First-principles data

Compound	Space group	Method	Remark	Result
hexagonal AuAlB4	P6/mmm	CHGNet 0.3.0 (machine-learned potential)	doubtful: it relaxed to a cell whose proportions differ from the given one's by over 8%	conventional cell volume 60.22 Å³; number of formula units Z 1
hexagonal PtUSb	P6_3/mmc	r2SCAN meta-GGA	doubtful: this method may have relaxed the cell to another structure than the given one	conventional cell volume (Z = 2) 125.5 Å³